Simulation summary

BaLa2F8 (space group C2/m) by HSE06 -> theoretical least direct gap 9.10 eV, theoretical band gap with spin-orbit coupling 9.02 eV
melt-quenched amorphous Ta2O5–ZnO–TiO2–GeO2 (35.1 mol% Ta2O5, 25.7 mol% ZnO, 23 mol% TiO2, 16.2 mol% GeO2) by r2SCAN+rVV10 (remark: a learned potential made the glass; this method failed its lab check; its conductivities tend to be low) -> Allen-Feldman thermal conductivity (100 K) 0.377 W/(m K), Allen-Feldman thermal conductivity (150 K) 0.513 W/(m K), Allen-Feldman thermal conductivity (200 K) 0.612 W/(m K), Allen-Feldman thermal conductivity (250 K) 0.684 W/(m K), Allen-Feldman thermal conductivity (400 K) 0.807 W/(m K), Allen-Feldman thermal conductivity (500 K) 0.847 W/(m K)
C16H18N2O (space group P-1) by r2SCAN+rVV10 -> elastic constant (C45) 0.4 GPa, elastic constant (C46) 0.3 GPa, elastic constant (C56) 0.3 GPa
GaAlB3N5 (space group R3m), at 20 GPa by r²SCAN (remark: without LO-TO splitting) -> highest zone-center phonon frequency 1304 cm-1
BiZn2VO6 (space group P-1) by r²SCAN -> electrons per atom (filled shells, Bi 6s) 1.7, band centre from the valence band top (filled shells, Bi 6s) -7.74 eV, electrons per atom (filled shells, Bi 6p) 1.3, band centre from the valence band top (filled shells, Bi 6p) -3.42 eV, electrons per atom (filled shells, Zn 3d) 9.9, band centre from the valence band top (filled shells, Zn 3d) -4.36 eV
Hg3VS2F6 (space group C2/m) by r2SCAN+U+rVV10 -> mean electron effective mass 6.00 m_e
CaCo2Ga5 (space group Immm) by r²SCAN -> resistivity times mean free path along worst axis 15.1 ×10⁻¹⁶ Ω m²
NaSrBi, slab model of the (10-10) surface, about 7 Å thick (on the ordered crystal's own axes), with Ca for the outermost Sr by HISS+SOC -> theoretical band gap 0.4 eV
Ti2O(PO4)2 (space group P-1), Si substitutional on Ti, site 2i at 0.14 0.38 0.31 by r2SCAN with HSE06 band edges -> zero phonon line (electron capture at charge +1) 3.60 eV, relaxation energy (electron capture at charge +1) 1.35 eV, mean phonon energy (electron capture at charge +1) 74 meV, lower bound on the Huang Rhys factor (electron capture at charge +1) 18.2, classical barrier to nonradiative capture (electron capture at charge +1) 0.94 eV, emission peak if radiative (electron capture at charge +1) 2.25 eV
ErNiGa2 (space group Cmcm) by r²SCAN -> rms displacement along one axis at 298 K (Er) 0.078 Å, rms displacement along one axis at 298 K (Ni) 0.079 Å, rms displacement along one axis at 298 K (Ga) 0.083 Å
V2CSb (space group P63/mmc) by r2SCAN + spin-orbit coupling -> orbital moments (spins along c, V) -0.009 μB, orbital moments (spins along a, V) -0.008 μB
Fe9Co7 (space group Pm-3m) by r²SCAN -> vibrational free energy (50 K) 44 meV/atom, vibrational free energy (100 K) 42 meV/atom, vibrational free energy (200 K) 32 meV/atom, vibrational free energy (298 K) 12 meV/atom, vibrational free energy (600 K) -92 meV/atom, vibrational free energy (1000 K) -287 meV/atom
AuAlS2 (space group P63/mmc) by HSE06 -> theoretical least direct gap 2.72 eV, theoretical band gap with spin-orbit coupling 2.37 eV, theoretical least direct gap with spin-orbit coupling 2.54 eV
AgInSnS4 (space group Imma), 119Sn Mössbauer spectrum by r²SCAN -> isomer shift against CaSnO3 or SnO2 (Sn) 1.21 mm/s, quadrupole splitting (Sn) 0.37 mm/s, field gradient Vzz (Sn) -4.27 ×10²¹ V/m², field gradient's asymmetry (Sn) 0.57
AgCuIn2Se4 (space group I-4), at 4 GPa by LDA -> volume 24 Å³/atom
Sn5TeS4 (space group C2/m), electrons by HSE06 + spin-orbit coupling -> Seebeck coefficient at 300 K (doping 1e+18 per cm³) -47 μV/K, Seebeck coefficient at 300 K (doping 1e+20 per cm³) -68 μV/K